compound, space group, functional, remark, result
HfZr3O8, P4/mmm, SevenNet-0 (machine-learned potential), -, cell volume V 135.0 Å³; number of atoms in the cell 12; volume per atom 11.25 Å³
CrCu4, C2/m, PBEsol, -, unit-cell volume (Z = 2) 113.2 Å³
CdHg2S3, P3m1, PBEsol, -, volume of the conventional unit cell 151.5 Å³; number of formula units Z 1
HfTiNi2Si2, P-4m2, MACE-MPA-0 (machine-learned potential), -, unit cell volume 91.21 Å³; number of atoms in the cell 6
TaCo6Ti5, Cmmm, PBEsol, -, unit cell volume 310.6 Å³; number of atoms in the cell 24
AsGaInP, Pmm2, optB88-vdW, -, volume of the conventional unit cell (4 atoms) 102.0 Å³
Ba2HgS5, Pnma, BEEF-vdW, -, conventional cell volume (32 atoms) 933.1 Å³; volume per atom 29.16 Å³
α-B4CaO7, -, RPBE, -, volume of the conventional unit cell (96 atoms) 1032 Å³
Pd-Ni compound Pd3Ni, P63/mmc, PET-OMat-S (machine-learned potential), -, unit-cell volume 114.6 Å³; number of formula units Z 2; volume per atom 14.33 Å³
Ba2NF, I41/amd, r²SCAN, -, unit cell volume (16 atoms) 370.7 Å³; volume per atom 23.17 Å³
Mn-Bi compound Mn2Bi3, R-3c, r²SCAN, -, unit cell volume (hexagonal axes) 796.5 Å³; number of formula units Z 6
Fe2P-type GePt2, -, r2SCAN+rVV10, -, unit-cell volume 137.6 Å³; number of atoms in the cell 9; volume per atom 15.29 Å³
magnesium gallium germanide MgGa2Ge, P4/mmm, PET-OMat-S (machine-learned potential), doubtful: it relaxed to a cell whose proportions differ from the given one's by over 8%, unit cell volume 76.05 Å³; number of formula units Z 1
AlHSe, P1, r2SCAN+D3(BJ), -, cell volume (6 atoms) 128.3 Å³
magnesium chromium oxide MgCrO4, Cmcm, r2SCAN+U, -, unit cell volume 289.4 Å³; number of atoms in the cell 24
mercury sulfide HgS, R3m, PET-MAD-S 1.6 (machine-learned potential), -, unit-cell volume (hexagonal axes) 784.9 Å³; number of formula units Z 15